[LDA] tetragonal MgBeSi₂P₄ (I4̄) (remark: doubtful: it includes the strain energy of another functional's geometry): enthalpy of formation = -0.36 eV atom⁻¹
[r²SCAN] rhombohedral PbCdTe₂ (R3m): enthalpy of formation = -0.40 eV atom⁻¹
[r²SCAN+rVV10] orthorhombic CdInGaSnP₄ (P222): enthalpy of formation = -0.27 eV atom⁻¹
[r²SCAN] Mg14ZnSn (Amm2): enthalpy of formation = -0.01 eV atom⁻¹
[r²SCAN] orthorhombic ordered PdSn₀.₅Si₀.₅ (Pmc2₁): enthalpy of formation = -0.43 eV atom⁻¹
[r²SCAN+rVV10] monoclinic Ge₅Te₆ (C2/m): enthalpy of formation = -0.01 eV atom⁻¹
[r²SCAN] tetragonal CrMn₂Al (P4/mmm) (remark: doubtful): enthalpy of formation = -0.15 eV atom⁻¹
[r²SCAN] orthorhombic Ni₃IrCu₂ (Fddd): enthalpy of formation = 0.05 eV atom⁻¹
[r²SCAN] tetragonal NaInTe₂ (I4/mcm): enthalpy of formation = -0.75 eV atom⁻¹
[r²SCAN+rVV10] La5Fe2Te2 (Cmce): enthalpy of formation = -0.67 eV atom⁻¹
[optB88-vdW] tetragonal LaNaOS (P4/nmm): enthalpy of formation = -2.69 eV atom⁻¹
[MACE-MPA-0 (machine-learned potential)] rhombohedral LaPtCuGa (R3m): enthalpy of formation = -0.70 eV atom⁻¹
[r²SCAN] orthorhombic CsBiOF₄ (Pmma): enthalpy of formation = -2.18 eV atom⁻¹
[r²SCAN+rVV10] monoclinic Rb₂HoBiSe₄ (P2/m): enthalpy of formation = -1.48 eV atom⁻¹
[r²SCAN] monoclinic K₃Ca₂RhO₆ (C2/m): enthalpy of formation = -1.93 eV atom⁻¹
[r²SCAN] triclinic TiPd₄Cu₅ (P1̄): enthalpy of formation = -0.25 eV atom⁻¹
[r²SCAN+rVV10] trigonal PbGe₂O₆ (P3̄1m): enthalpy of formation = -1.62 eV atom⁻¹
[r²SCAN] Mn2Rh2Sb (P4/nmm): enthalpy of formation = -0.46 eV atom⁻¹
[r²SCAN] Au (Pm-3n): enthalpy of formation = 0.12 eV atom⁻¹
[GGA-PBEsol] orthorhombic LaZn₂GeP (Cmcm): enthalpy of formation = -0.59 eV atom⁻¹
[PET-OMat-S (machine-learned potential)] orthorhombic Hf₂Nb₂CN₂ (Imm2): enthalpy of formation = -1.12 eV atom⁻¹
[r²SCAN] hexagonal Mg₃AgAu₅ (P6₃/mcm): enthalpy of formation = -0.43 eV atom⁻¹
[r²SCAN+rVV10] AlTe (C2/m): enthalpy of formation = -0.38 eV atom⁻¹
[r²SCAN] tetragonal ordered Nb₂Ga₀.₅Al₀.₅ (P4/mcc): enthalpy of formation = -0.28 eV atom⁻¹